Calculated properties

RhZnSb in Pnma was studied in r2SCAN, where its cell volume V equals 224.9 Å³ and its number of formula units Z equals 4. Ta2RuAg in #139 was studied in r2SCAN, where its cell volume V equals 130.3 Å³ and its number of formula units Z equals 2. Cs2Au2I3Cl3 in #42 was studied in PET-OMAD-S+D3(BJ) (machine-learned potential), where its cell volume V (40 atoms) equals 1287 Å³ and its volume per atom equals 32.18 Å³. Sc3RhNi2Sn3 in #189 was studied in PBEsol, where its cell volume V equals 158.9 Å³ and its number of atoms in the cell equals 9. Within r2SCAN+D3(BJ), AuAsS in #29 is found to have a cell volume V (12 atoms) of 261.7 Å³ and a volume per atom of 21.81 Å³. Within r2SCAN+D3(BJ), HgIn2Te3Se in #8 is found to have a cell volume V of 473.3 Å³ and a number of atoms in the cell of 14. Ca3Mg6BiSb2As3 in P31m was studied in PET-MAD-S 1.6 (machine-learned potential), where its cell volume V equals 390.6 Å³ and its number of formula units Z equals 1. Na2Pd3PtSe6 in P-3m1 was studied in r2SCAN+rVV10, where its cell volume V equals 265.2 Å³ and its number of atoms in the cell equals 12. Mg4ZnCdSe6 in #1 was studied in MACE-MPA-0+D3(BJ) (machine-learned potential), where its cell volume V equals 311.5 Å³, its number of atoms in the cell equals 12 and its volume per atom equals 25.96 Å³. Within r2SCAN, HfTaCN in P3m1 is found to have a cell volume V (4 atoms) of 45.53 Å³ and a volume per atom of 11.38 Å³. FeB2 in #11 was studied in r2SCAN, where its cell volume V (12 atoms) equals 90.36 Å³. Li2PbMgAsPO8 in #143 was studied in MACE-MPA-0 (machine-learned potential), where its cell volume V equals 164.6 Å³, its number of formula units Z equals 1 and its volume per atom equals 11.76 Å³. Within r2SCAN, B2 LaMg is found to have a cell volume V of 62.72 Å³, a number of formula units Z of 1 and a volume per atom of 31.36 Å³. Within r2SCAN, Ca2AuSi in #12 is found to have a cell volume V of 397.0 Å³ and a number of formula units Z of 4. LaTiGa4 in #191 was studied in PET-OMat-S (machine-learned potential), where its cell volume V (6 atoms) equals 117.7 Å³ and its volume per atom equals 19.62 Å³. Within r2SCAN, SrCa5SeTe5 in #8 is found to have a cell volume V (24 atoms) of 776.1 Å³. NaAlS2 in #33 was studied in r2SCAN+rVV10, where its cell volume V (Z = 4) equals 355.2 Å³. InAlGaAs3 in #20 was studied in PBEsol, where its cell volume V equals 586.7 Å³ and its number of formula units Z equals 4. Within r2SCAN+rVV10, Ba4AuBi2 in #166 is found to have a cell volume V (hexagonal axes) of 862.3 Å³ and a number of formula units Z of 3. ZrSiC2 in #186 was studied in MACE-MPA-0 (machine-learned potential), where its cell volume V equals 106.6 Å³ and its number of formula units Z equals 2. WO3 in #227 was studied in r2SCAN, where its cell volume V equals 1076 Å³, its number of formula units Z equals 16 and its volume per atom equals 16.81 Å³. body-centered cubic V was studied in MACE-MPA-0 (machine-learned potential), where its cell volume V (2 atoms) equals 26.45 Å³. Within r2SCAN, Hf2SnC in #166 is found to have a cell volume V (hexagonal axes, Z = 3) of 210.4 Å³. LiNiFeO4 in #74 was studied in r2SCAN, where its cell volume V (28 atoms) equals 263.5 Å³. Au3VSSe3 in #160 was studied in PET-OMAD-S+D3(BJ) (machine-learned potential), where its cell volume V (hexagonal axes, Z = 3) equals 586.7 Å³. Within r2SCAN, Sc2YAlN4 in Cm is found to have a cell volume V (Z = 6) of 569.4 Å³. TiMoC in #109 was studied in PBEsol, where its cell volume V equals 151.4 Å³, its number of atoms in the cell equals 12 and its volume per atom equals 12.62 Å³. InP was studied in PBE, where its cell volume V (8 atoms) equals 211.6 Å³. ZrS3 in #11 was studied in BEEF-vdW, where its cell volume V equals 179.7 Å³ and its number of formula units Z equals 2. WCoFe6 in Fmmm was studied in PBEsol (remark: doubtful), where its cell volume V equals 344.4 Å³ and its number of formula units Z equals 4. Cd5OSe4 in #119 was studied in PBEsol, where its cell volume V (20 atoms) equals 500.3 Å³ and its volume per atom equals 25.02 Å³. Within Stillinger-Weber (force field), Hg2SeTe in P-4m2 is found to have a cell volume V of 246.8 Å³, a number of atoms in the cell of 8 and a volume per atom of 30.85 Å³.